First-principles data

Ga₄Ge₃ [No. 176]
functional: DFT-r2SCAN
magnetic moment: 0.00 μB per formula unit

ScTh3P2O3N [P3m1]
functional: DFT-r2SCAN
magnetic moment: 0.00 μB per formula unit

Na₃MgNbO₅ [No. 12]
functional: DFT-r2SCAN
magnetic moment: 0.00 μB per formula unit

A15 Nb3Al [Pm-3n]
functional: r²SCAN+D4
magnetic moment: 0.00 μB per formula unit

AgCoCl₃ [No. 36]
functional: HSE06+D3(BJ)
remark: another spin order may be lower
magnetic moment: 3.0 μB per formula unit

TiV₂Te₆ [No. 2]
functional: r²SCAN+rVV10
magnetic moment: 2.83 μB per formula unit

Pt₂Se₃ [No. 59]
functional: optB86b-vdW
magnetic moment: 0.00 μB per formula unit

CuZn₃O₃ [No. 129]
functional: DFT-r2SCAN
magnetic moment: 0.00 μB per formula unit

K₂VBr₃F [No. 71]
functional: DFT-PBEsol
remark: not the ground state
magnetic moment: 3.00 μB per formula unit

MnIr₂In₄ [No. 166]
functional: HSE12s
remark: not the ground state
magnetic moment: 4.07 μB per formula unit

CdFeOCl₃ [No. 10]
functional: r²SCAN+U
magnetic moment: 0.00 μB per formula unit

RbAg₆Cl₁₂ [No. 148]
functional: r²SCAN+rVV10
magnetic moment: 0.00 μB per formula unit

potassium lutetium sulfide [No. 166]
functional: DFT-r2SCAN
magnetic moment: 0.00 μB per formula unit

KLiCdS2 [I-4m2]
functional: r²SCAN+rVV10
magnetic moment: 0.00 μB per formula unit

Ni(HSeO3)2·4H2O [C2/c]
functional: r²SCAN+U+rVV10
magnetic moment: 0.00 μB per formula unit

VNiP [No. 62]
functional: DFT-PBE
magnetic moment: 0.00 μB per formula unit

LiGaB2O5 [P1]
functional: DFT-r2SCAN
magnetic moment: 0.00 μB per formula unit

Co₅Al₃ [No. 65]
functional: DFT-r2SCAN
magnetic moment: 5.97 μB per formula unit

K₂Na₅O₂Br₂Cl [No. 139]
functional: DFT-r2SCAN
magnetic moment: 0.00 μB per formula unit

CsTaWN₄ [No. 157]
functional: r²SCAN+rVV10
magnetic moment: 0.00 μB per formula unit

(C₂H₈N)₂(Br₂)Br₂ [No. 2]
functional: r²SCAN+rVV10
magnetic moment: 0.00 μB per formula unit

BaHfGe₃O₉ [No. 150]
functional: DFT-r2SCAN
magnetic moment: 0.00 μB per formula unit

MgCo8CdB8 [P21/m]
functional: DFT-r2SCAN
magnetic moment: 0.00 μB per formula unit

(AsClF₂)(AsCl₂F) [No. 1]
functional: DFT-r2SCAN
magnetic moment: 0.00 μB per formula unit